First-principles data

Q: What does rev-vdW-DF2 give for wurtzite-derived Mg2SbN3 (Cmc21)?
A: The theoretical density is 4.28 g/cm³ and the E_hull (compound itself excluded from the hull) is 26 meV/atom.

Task: estimate the DFT-PBEsol result for a (110) film of La5AgZn4 (about 8 Å thick, with Au for the outermost Ag).
Answer: density of states within about 0.2 eV of the Fermi energy 0.968 states/eV per atom

Q: What does r2SCAN+rVV10 give for Ag₃SbTe₄ (I4̄2m, tetragonal)?
A: The net magnetic moment μ is 0.00 μB/atom.

Task: estimate the DFT (r2SCAN) result for intermetallic Y₄AgAu₂ (R3̄m, rhombohedral).
Answer: mean Bader atomic volume of yttrium 18.1 Å³, mean Bader atomic volume of silver 27.5 Å³ and mean Bader atomic volume of gold 40.1 Å³

Task: estimate the r2SCAN with HSE06 band edges result for AlGaN₂(101̄0) contacted by Ti₄P₃ (remark: this method failed its lab check).
Answer: φBn 1.67 eV and φBp 2.51 eV

Task: estimate the hybrid DFT (HSE06) result for a Se vacancy complexed with substitutional In on the Zn site in sphalerite zinc(II) selenide.
Answer: metastable E(0/−) - E_VBM 1.93 eV and metastable E_CBM - E(0/−) 0.48 eV

Q: What does DFT (r2SCAN) give for B on C's site next to B on C's site in 3C-SiC (F-43m)?
A: The E_rel (lowest found at r = 4.36 Å, q = -2, zero at the nearest pair) is -0.17 eV.

Task: estimate the r2SCAN+rVV10 result for CsNa2PuCl6 (R3).
Answer: size of the spin moment per plutonium atom with spin-orbit interaction included 4.55 μB and total spin moment (SOC included) 4.85 μB per formula unit

Q: What does hybrid DFT (HSE06) give for the (101) SrRbCl₂Br surface (P4/mbm, tetragonal) (thickness t = 7.0 Å)?
A: The mean distance to the closest neighbouring atom is 2.950 Å, the geometric slab thickness excluding atomic radii is 6.339 Å and the minimum interatomic distance is 2.773 Å.

Task: estimate the DFT-PBEsol result for intermetallic Ru₂NiCu (P4/mmm, tetragonal).
Answer: density of states within about 0.4 eV of the Fermi energy 1.252 states/eV per atom

Task: estimate the r2SCAN+U result for CaNi₃C₄O₁₂ (R32, rhombohedral).
Answer: rms vibrational amplitude of calcium along a single axis at T = 0 K 0.050 Å, rms vibrational amplitude of nickel along a single axis at T = 0 K 0.040 Å, rms vibrational amplitude of carbon along a single axis at T = 0 K 0.050 Å and rms vibrational amplitude of oxygen along a single axis at T = 0 K 0.060 Å

Task: estimate the r2SCAN with HSE06 band edges result for Se on a lattice site in germanium-I (defect formation energy minimized over growth conditions) (remark: further charges may be stable).
Answer: defect formation energy of the +2 charge state for EF at the valence band edge 1.40 eV, defect formation energy of the +1 charge state for EF at the valence band edge 1.52 eV and defect formation energy of the 0 charge state for EF at the valence band edge 2.02 eV